Dy-Os compound Dy₃Os (Pnma) / r2SCAN meta-GGA / unscreened Drude plasma frequency ħω_p: 2.11 eV / first (lowest) plasmon energy: 13.27 eV / solar absorptance of an opaque sample: 44 % / luminous transmittance of a 10 nm thick film: 22 % / width of the photon-energy range with hyperbolic dispersion: 0.00 eV / average interband ε₂ between 800 and 2500 nm: 38
ordered CaIn₄.₅Ga₀.₅ (P4/mmm) / r2SCAN meta-GGA / unscreened Drude plasma frequency ħω_p: 5.88 eV / smallest principal Drude plasma energy ħω_p: 4.75 eV / first (lowest) plasmon energy: 11.49 eV / localised surface plasmon Q factor (−ε_1/ε_2) for 633 nm light: 2.1 / solar absorptance of an opaque sample: 15 % / luminous transmittance of a 10 nm thick film: 18 %
CuCoS4 (P2/m) / r2SCAN meta-GGA / unscreened Drude plasma frequency ħω_p: 3.78 eV / smallest principal Drude plasma energy ħω_p: 3.30 eV / first (lowest) plasmon energy: 21.08 eV / solar absorptance of an opaque sample: 59 % / luminous transmittance of a 10 nm thick film: 58 % / width of the photon-energy range with hyperbolic dispersion: 0.00 eV
La-Mg-In-Sn compound LaMg₂InSn (I4mm) / r2SCAN meta-GGA / unscreened Drude plasma frequency ħω_p: 3.49 eV / smallest principal Drude plasma energy ħω_p: 3.08 eV / first (lowest) plasmon energy: 11.95 eV / solar absorptance of an opaque sample: 44 % / luminous transmittance of a 10 nm thick film: 24 % / width of the photon-energy range with hyperbolic dispersion: 0.00 eV
La₄BBrCl₄ (C2/m) / r²SCAN+rVV10 / unscreened Drude plasma frequency ħω_p: 1.95 eV / smallest principal Drude plasma energy ħω_p: 0.74 eV / first (lowest) plasmon energy: 10.78 eV / solar absorptance of an opaque sample: 75 % / luminous transmittance of a 10 nm thick film: 70 % / width of the photon-energy range with hyperbolic dispersion: 0.27 eV
Zr3Ru2 (P4/mmm) / r2SCAN meta-GGA / unscreened Drude plasma frequency ħω_p: 3.69 eV / smallest principal Drude plasma energy ħω_p: 2.87 eV / first (lowest) plasmon energy: 12.56 eV / solar absorptance of an opaque sample: 42 % / luminous transmittance of a 10 nm thick film: 20 % / width of the photon-energy range with hyperbolic dispersion: 0.00 eV
Ca8PtZn2 (C2/m) / r2SCAN meta-GGA / unscreened Drude plasma frequency ħω_p: 2.73 eV / smallest principal Drude plasma energy ħω_p: 2.59 eV / first (lowest) plasmon energy: 9.93 eV / localised surface plasmon Q factor (−ε_1/ε_2) for 633 nm light: 0.81 / solar absorptance of an opaque sample: 36 % / luminous transmittance of a 10 nm thick film: 46 %
Ba-Al-Sn compound Ba₂AlSn₂ (C2/m) / r2SCAN meta-GGA / unscreened Drude plasma frequency ħω_p: 2.31 eV / smallest principal Drude plasma energy ħω_p: 1.04 eV / first (lowest) plasmon energy: 10.34 eV / solar absorptance of an opaque sample: 56 % / luminous transmittance of a 10 nm thick film: 29 % / width of the photon-energy range with hyperbolic dispersion: 0.43 eV
rhodium copper germanide Rh₂CuGe (P4/mmm) / r2SCAN meta-GGA / unscreened Drude plasma frequency ħω_p: 3.74 eV / smallest principal Drude plasma energy ħω_p: 3.47 eV / first (lowest) plasmon energy: 19.75 eV / solar absorptance of an opaque sample: 45 % / luminous transmittance of a 10 nm thick film: 22 % / width of the photon-energy range with hyperbolic dispersion: 0.00 eV
Ca-In-Ga compound CaIn₂Ga (I4/mmm) / r2SCAN meta-GGA / unscreened Drude plasma frequency ħω_p: 6.20 eV / smallest principal Drude plasma energy ħω_p: 5.20 eV / first (lowest) plasmon energy: 11.85 eV / localised surface plasmon Q factor (−ε_1/ε_2) for 633 nm light: 1.1 / solar absorptance of an opaque sample: 22 % / luminous transmittance of a 10 nm thick film: 19 %
yttrium rhodium silicide Y₂RhSi (Amm2) / r2SCAN meta-GGA / unscreened Drude plasma frequency ħω_p: 2.97 eV / smallest principal Drude plasma energy ħω_p: 2.12 eV / first (lowest) plasmon energy: 14.74 eV / localised surface plasmon Q factor (−ε_1/ε_2) for 633 nm light: 0.27 / solar absorptance of an opaque sample: 41 % / luminous transmittance of a 10 nm thick film: 26 %
La-Mg compound La₄Mg₃ (I4/mmm) / r2SCAN meta-GGA / unscreened Drude plasma frequency ħω_p: 4.27 eV / smallest principal Drude plasma energy ħω_p: 3.71 eV / first (lowest) plasmon energy: 10.45 eV / localised surface plasmon Q factor (−ε_1/ε_2) for 633 nm light: 0.67 / solar absorptance of an opaque sample: 30 % / luminous transmittance of a 10 nm thick film: 24 %
magnesium ruthenium iridium silicide Mg₄RuIrSi₂ (P6̄m2) / r2SCAN meta-GGA / unscreened Drude plasma frequency ħω_p: 5.31 eV / smallest principal Drude plasma energy ħω_p: 1.90 eV / first (lowest) plasmon energy: 16.99 eV / solar absorptance of an opaque sample: 48 % / width of the photon-energy range with hyperbolic dispersion: 0.14 eV
barium molybdenum nitride Ba₂MoN₃ (Cmce) / r2SCAN meta-GGA / unscreened Drude plasma frequency ħω_p: 2.10 eV / smallest principal Drude plasma energy ħω_p: 1.10 eV / first (lowest) plasmon energy: 10.15 eV / solar absorptance of an opaque sample: 70 % / luminous transmittance of a 10 nm thick film: 80 % / width of the photon-energy range with hyperbolic dispersion: 0.28 eV
Ta-W-Cr compound TaW₄Cr (P4/mmm) / r2SCAN meta-GGA / unscreened Drude plasma frequency ħω_p: 6.47 eV / smallest principal Drude plasma energy ħω_p: 6.09 eV / solar absorptance of an opaque sample: 37 % / luminous transmittance of a 10 nm thick film: 17 % / width of the photon-energy range with hyperbolic dispersion: 0.00 eV / average interband ε₂ between 800 and 2500 nm: 34
Rh-Pt-Sn compound RhPt₃Sn₂ (Pmc2₁) / r2SCAN meta-GGA / unscreened Drude plasma frequency ħω_p: 3.55 eV / smallest principal Drude plasma energy ħω_p: 2.76 eV / localised surface plasmon Q factor (−ε_1/ε_2) for 633 nm light: 0.11 / solar absorptance of an opaque sample: 41 % / luminous transmittance of a 10 nm thick film: 23 % / width of the photon-energy range with hyperbolic dispersion: 0.00 eV
Hf4CN (I41md) / r2SCAN meta-GGA / unscreened Drude plasma frequency ħω_p: 3.65 eV / smallest principal Drude plasma energy ħω_p: 3.51 eV / solar absorptance of an opaque sample: 51 % / luminous transmittance of a 10 nm thick film: 35 % / average interband ε₂ between 800 and 2500 nm: 19
Ti-Ir-Ga compound Ti₆IrGa (Pm3̄) / r2SCAN meta-GGA / unscreened Drude plasma frequency ħω_p: 2.63 eV / first (lowest) plasmon energy: 16.33 eV / localised surface plasmon Q factor (−ε_1/ε_2) for 633 nm light: 0.18 / solar absorptance of an opaque sample: 38 % / luminous transmittance of a 10 nm thick film: 20 % / average interband ε₂ between 800 and 2500 nm: 51
Li-Sn compound Li₂Sn₅ (P4/mbm) / r2SCAN meta-GGA / unscreened Drude plasma frequency ħω_p: 7.64 eV / smallest principal Drude plasma energy ħω_p: 7.56 eV / first (lowest) plasmon energy: 14.14 eV / localised surface plasmon Q factor (−ε_1/ε_2) for 633 nm light: 2.0 / solar absorptance of an opaque sample: 13 % / luminous transmittance of a 10 nm thick film: 18 %
CaPt3Si (I4mm) / r2SCAN meta-GGA / unscreened Drude plasma frequency ħω_p: 3.25 eV / smallest principal Drude plasma energy ħω_p: 3.18 eV / first (lowest) plasmon energy: 13.90 eV / localised surface plasmon Q factor (−ε_1/ε_2) for 633 nm light: 0.18 / solar absorptance of an opaque sample: 41 % / luminous transmittance of a 10 nm thick film: 21 %
SrNi5Sb2 (Immm) / r2SCAN meta-GGA / unscreened Drude plasma frequency ħω_p: 3.28 eV / smallest principal Drude plasma energy ħω_p: 2.90 eV / first (lowest) plasmon energy: 14.40 eV / localised surface plasmon Q factor (−ε_1/ε_2) for 633 nm light: 0.50 / solar absorptance of an opaque sample: 41 % / luminous transmittance of a 10 nm thick film: 41 %
strontium copper gold germanide Sr₂Cu₃AuGe₄ (P4̄m2) / r2SCAN meta-GGA / unscreened Drude plasma frequency ħω_p: 5.62 eV / smallest principal Drude plasma energy ħω_p: 4.65 eV / first (lowest) plasmon energy: 13.71 eV / localised surface plasmon Q factor (−ε_1/ε_2) for 633 nm light: 1.0 / solar absorptance of an opaque sample: 34 % / luminous transmittance of a 10 nm thick film: 48 %
MnAlGe (Cm) / r2SCAN meta-GGA / unscreened Drude plasma frequency ħω_p: 3.93 eV / smallest principal Drude plasma energy ħω_p: 2.41 eV / first (lowest) plasmon energy: 18.72 eV / solar absorptance of an opaque sample: 42 % / luminous transmittance of a 10 nm thick film: 17 % / width of the photon-energy range with hyperbolic dispersion: 0.20 eV
Ti-Ru-Al compound TiRu₄Al₃ (I4/mmm) / r2SCAN meta-GGA / unscreened Drude plasma frequency ħω_p: 5.33 eV / smallest principal Drude plasma energy ħω_p: 4.72 eV / first (lowest) plasmon energy: 19.77 eV / solar absorptance of an opaque sample: 44 % / luminous transmittance of a 10 nm thick film: 36 % / width of the photon-energy range with hyperbolic dispersion: 0.00 eV
Ca-Pd-Au compound Ca₃Pd₂Au (P4/mmm) / r2SCAN meta-GGA / unscreened Drude plasma frequency ħω_p: 5.07 eV / smallest principal Drude plasma energy ħω_p: 4.83 eV / first (lowest) plasmon energy: 10.56 eV / localised surface plasmon Q factor (−ε_1/ε_2) for 633 nm light: 1.5 / solar absorptance of an opaque sample: 31 % / luminous transmittance of a 10 nm thick film: 49 %
titanium gallium carbide Ti₅Ga₂C₃ (R3̄m) / r2SCAN meta-GGA / unscreened Drude plasma frequency ħω_p: 3.58 eV / smallest principal Drude plasma energy ħω_p: 1.47 eV / first (lowest) plasmon energy: 16.78 eV / solar absorptance of an opaque sample: 48 % / luminous transmittance of a 10 nm thick film: 24 % / width of the photon-energy range with hyperbolic dispersion: 0.00 eV
Sr-Pt-Ga-Sn compound Sr₂Pt₂GaSn₃ (Cm) / r2SCAN meta-GGA / unscreened Drude plasma frequency ħω_p: 4.17 eV / smallest principal Drude plasma energy ħω_p: 3.75 eV / first (lowest) plasmon energy: 12.63 eV / solar absorptance of an opaque sample: 45 % / luminous transmittance of a 10 nm thick film: 32 % / width of the photon-energy range with hyperbolic dispersion: 0.00 eV
Mg3RhIr2In3 (P-62m) / r2SCAN meta-GGA / unscreened Drude plasma frequency ħω_p: 5.47 eV / smallest principal Drude plasma energy ħω_p: 3.81 eV / first (lowest) plasmon energy: 14.50 eV / localised surface plasmon Q factor (−ε_1/ε_2) for 633 nm light: 0.11 / solar absorptance of an opaque sample: 38 % / luminous transmittance of a 10 nm thick film: 29 %
Y-Sc-Mg compound YSc₄Mg₂ (Cmmm) / r2SCAN meta-GGA / unscreened Drude plasma frequency ħω_p: 2.19 eV / smallest principal Drude plasma energy ħω_p: 1.40 eV / first (lowest) plasmon energy: 12.27 eV / localised surface plasmon Q factor (−ε_1/ε_2) for 633 nm light: 0.41 / solar absorptance of an opaque sample: 41 % / luminous transmittance of a 10 nm thick film: 37 %
lanthanum nickel platinum antimonide La₂NiPt₃Sb₄ (P4̄m2) / r2SCAN meta-GGA / unscreened Drude plasma frequency ħω_p: 3.61 eV / smallest principal Drude plasma energy ħω_p: 2.63 eV / first (lowest) plasmon energy: 14.57 eV / solar absorptance of an opaque sample: 46 % / luminous transmittance of a 10 nm thick film: 28 % / width of the photon-energy range with hyperbolic dispersion: 0.00 eV
Pt-Cu-Zn compound PtCu₁₅Zn₄ (P4/mmm) / r2SCAN meta-GGA / unscreened Drude plasma frequency ħω_p: 7.02 eV / smallest principal Drude plasma energy ħω_p: 6.46 eV / first (lowest) plasmon energy: 10.30 eV / localised surface plasmon Q factor (−ε_1/ε_2) for 633 nm light: 1.8 / solar absorptance of an opaque sample: 20 % / luminous transmittance of a 10 nm thick film: 39 %
strontium copper silicide Sr₂Cu₃Si₂ (C2/m) / r2SCAN meta-GGA / unscreened Drude plasma frequency ħω_p: 3.89 eV / smallest principal Drude plasma energy ħω_p: 2.85 eV / first (lowest) plasmon energy: 12.98 eV / localised surface plasmon Q factor (−ε_1/ε_2) for 633 nm light: 0.12 / solar absorptance of an opaque sample: 48 % / luminous transmittance of a 10 nm thick film: 35 %